Compound	Space group	Theory	Result
ZrTi3Co4Ge4	Cm	r2SCAN	unit cell volume (24 atoms) 343.5 Å³
O₄VW	Cmmm, orthorhombic	r2SCAN+U	unit cell volume (Z = 2) 131.0 Å³
CdIn2S4	Fd-3m	r2SCAN	unit cell volume 1301 Å³; number of formula units Z 8
CaN₂Sn₂	R-3m, rhombohedral	r2SCAN+D3(BJ)	unit cell volume (hexagonal axes, Z = 3) 272.0 Å³
SiP	C2/m	optB88-vdW	unit cell volume 498.6 Å³; number of formula units Z 12
CdPtRhSc	F-43m, cubic	OFR2	unit cell volume (Z = 4) 264.0 Å³
B₂CoFe	Amm2, orthorhombic	SevenNet-l3i5 (machine-learned potential)	unit cell volume (Z = 2) 62.96 Å³; volume per atom 7.871 Å³
In₂RhZr	I4/mmm, tetragonal	r2SCAN	unit cell volume 314.1 Å³; number of formula units Z 4